{"compound": "TaNb₂Co₉", "space_group": "#166", "method": "r²SCAN", "E_above_hull [meV/atom]": 35, "E_coh per atom [eV per atom]": 5.32, "electronic DOS g(EF) [per eV per atom]": 0.71, "γ_band [mJ/(mol K²)]": 19.9, "ρ_calc [g cm⁻³]": 10.46, "formation energy per atom including spin-orbit coupling [eV per atom]": -0.044}
{"compound": "CdAlBiSe", "space_group": "#160", "method": "PET-OMAD-S (machine-learned potential)", "entropy (298.15 K) [J/(mol K)]": 165.64}
{"compound": "YCu₂O₄", "space_group": "#88", "method": "r²SCAN", "Cv(50 K) [J/(mol K)]": 15.4, "Cv(100 K) [J/(mol K)]": 51.1, "Cv(200 K) [J/(mol K)]": 106.4, "Cv(298 K) [J/(mol K)]": 135.1, "Cv(600 K) [J/(mol K)]": 162.4, "Cv(1000 K) [J/(mol K)]": 170.1}
{"compound": "CsCdAuS₂", "space_group": "#67", "method": "r2SCAN+rVV10", "vibrational entropy at 50 K [J/(mol K)]": 53.0, "vibrational entropy at 100 K [J/(mol K)]": 105.0, "vibrational entropy at 200 K [J/(mol K)]": 175.0, "vibrational entropy at 298 K [J/(mol K)]": 221.0, "vibrational entropy at 600 K [J/(mol K)]": 305.5, "vibrational entropy at 1000 K [J/(mol K)]": 368.5}
{"compound": "ordered V₃W₀.₅Mo₁.₅", "space_group": "#11", "method": "r²SCAN", "E_above_hull [meV/atom]": 9, "E_coh per atom [eV per atom]": 5.39, "electronic DOS g(EF) [per eV per atom]": 0.85, "γ_band [mJ/(mol K²)]": 10.00, "ρ_calc [g cm⁻³]": 9.12, "formation energy per atom including spin-orbit coupling [eV per atom]": -0.097}
{"compound": "Ba₃AgIn₂", "space_group": "#65", "method": "r²SCAN", "E_above_hull [meV/atom]": 37, "E_coh per atom [eV per atom]": 2.73, "electronic DOS g(EF) [per eV per atom]": 0.49, "γ_band [mJ/(mol K²)]": 6.96, "ρ_calc [g cm⁻³]": 5.65}
{"compound": "CoSn₃ in which bismuth replaces 12 of 24 tin atoms", "method": "r²SCAN", "remark": "it fails the test of stability", "volume change vs. the unreacted elements [%]": -8.77, "enthalpy of formation from the elements [eV/atom]": 0.1030, "energy relative to competing phases [eV/atom]": 0.11}
{"compound": "NaSr₅Zn₆O₁₂", "space_group": "#4", "method": "r2SCAN, harmonic", "first phonon band gap edge ratio from r2SCAN (upper/lower, 1 when there is no gap)": 1.02, "zero-point energy (r2SCAN) [meV/atom]": 48.8, "r²SCAN-calculated S_vib at 298 K [J/(mol K)]": 607}
{"compound": "Ta3Rh4Pd", "space_group": "Pmma", "method": "r²SCAN", "E_above_hull [meV/atom]": 77, "E_coh per atom [eV per atom]": 6.71, "electronic DOS g(EF) [per eV per atom]": 0.69, "γ_band [mJ/(mol K²)]": 12.96, "ρ_calc [g cm⁻³]": 14.5, "formation energy per atom including spin-orbit coupling [eV per atom]": -0.498}
{"compound": "UCu₅Sn", "space_group": "#194", "method": "r²SCAN", "E_above_hull [meV/atom]": 0.0, "E_coh per atom [eV per atom]": 4.13, "electronic DOS g(EF) [per eV per atom]": 0.47, "γ_band [mJ/(mol K²)]": 7.77, "ρ_calc [g cm⁻³]": 10.35, "formation energy per atom including spin-orbit coupling [eV per atom]": -0.097}
{"compound": "YB₂C₂", "space_group": "#127", "method": "r²SCAN", "Cv(50 K) [J/(mol K)]": 7.0, "Cv(100 K) [J/(mol K)]": 23.0, "Cv(200 K) [J/(mol K)]": 50.5, "Cv(298 K) [J/(mol K)]": 70.5, "Cv(600 K) [J/(mol K)]": 102.5, "Cv(1000 K) [J/(mol K)]": 115.5}
{"compound": "La6CuAs2", "space_group": "P-62m", "method": "r2SCAN+rVV10", "E_above_hull [meV/atom]": 54, "E_coh per atom [eV per atom]": 4.76, "electronic DOS g(EF) [per eV per atom]": 0.89, "γ_band [mJ/(mol K²)]": 18.90, "ρ_calc [g cm⁻³]": 6.90}